Computed values

Crystal & Symmetry & Theory & Ta 5d contribution to N(E$_F$) in states per eV per Ta atom & V 3d contribution to N(E$_F$) in states per eV per V atom & Rh 4d contribution to N(E$_F$) in states per eV per Rh atom \\
\hline
Ta2VRh & Ama2 & DFT (r2SCAN) & 0.32 & 0.76 & 0.28 \\